When Pt7Ga3 (C2/m, no. 12) is calculated with r2SCAN, the calculated electronic band gap is 0.0 eV.
When BaCu2Si2 (I4/mmm, no. 139) is calculated with r2SCAN, the calculated electronic band gap is 0.0 eV.
When C15H14INO (P21, no. 4) is calculated with HSE06, the calculated electronic band gap is 3.5 eV.
When Al4SnC2Se (P-6m2, no. 187) is calculated with LDA, the calculated electronic band gap is 0.0 eV.